Simulation summary

HSE06 + spin-orbit coupling run on NbP2 (C2/m) finished: undoped Seebeck coefficient (third, 300 K) = 89 μV/K, undoped Seebeck coefficient (third, 600 K) = 118 μV/K, undoped Seebeck coefficient (third, 900 K) = 108 μV/K